Ag5 Cs1 Te3 (P42/mnm)
functional: revPBE+D3
unit-cell volume: 932.0 Å³
number of atoms in the cell: 36
volume per atom: 25.89 Å³

Ge1 In1 S1 Sc1 (P3m1)
functional: PBE+D3(BJ)
unit-cell volume: 97.75 Å³
number of formula units Z: 1

CuGaTe2 (Pm)
functional: r2SCAN+D3(BJ)
unit-cell volume (4 atoms): 103.9 Å³

As2 Ca1 Ge1 (I-42d)
functional: r2SCAN
unit-cell volume: 411.2 Å³
number of formula units Z: 4

Rh1 Sc1 Te1 (F-43m)
functional: PBEsol
unit-cell volume (12 atoms): 243.0 Å³

Al1 Ga1 S2 Se1 (Cm)
functional: r2SCAN+D3(BJ)
unit-cell volume (Z = 2): 225.2 Å³

Br1 H1 O1 Sn1 (P-421c)
functional: r2SCAN+rVV10
unit-cell volume (32 atoms): 615.0 Å³
volume per atom: 19.22 Å³

Ag1 Ta3 (Pm-3n)
functional: AM05
unit-cell volume (Z = 2): 138.5 Å³

SnAl2 (P6222)
functional: RPBE
unit-cell volume: 191.5 Å³
number of atoms in the cell: 9

trinickel diborate kotoite
functional: r2SCAN
unit-cell volume: 198.9 Å³
number of atoms in the cell: 22

Al1 Cl2 F1 (Immm)
functional: r2SCAN+rVV10
unit-cell volume (Z = 2): 143.7 Å³
volume per atom: 17.96 Å³

Br5 K1 Li4 (I-4)
functional: r2SCAN+rVV10
unit-cell volume: 555.0 Å³
number of formula units Z: 2